Computed values

Crystal	Space group	Method	Result
beta-MgMoO$_{4}$	-	hybrid DFT (HSE06)	cell volume V 645.6 Å³; number of atoms in the cell 48
trigonal CaMgCu$_{2}$P$_{2}$	P$\bar{3}$m1	DFT (r2SCAN)	cell volume V (6 atoms) 100.0 Å³; volume per atom 16.67 Å³
hexagonal Nb$_{2}$GaSi	P6$_{3}$/mmc	PET-OMAD-S (machine-learned potential)	cell volume V (8 atoms) 138.1 Å³
hexagonal Zr$_{2}$Mn$_{3}$Ge	P6$_{3}$/mmc	DFT (r2SCAN)	cell volume V (12 atoms) 201.6 Å³; volume per atom 16.80 Å³
MgCd2PbSSe3	Pm	BEEF-vdW	cell volume V (8 atoms) 244.8 Å³; volume per atom 30.61 Å³
LuZrGe4	Pm	r2SCAN+SOC	cell volume V 114.2 Å³; number of formula units Z 1; volume per atom 19.04 Å³
1T-TiSe2	P-3m1	r2SCAN+D3(BJ)	cell volume V 65.30 Å³; number of atoms in the cell 3
monoclinic Ni$_{4}$Au$_{2}$CuAgPb$_{8}$	C2/m	MACE-MPA-0 (machine-learned potential)	cell volume V (32 atoms) 711.6 Å³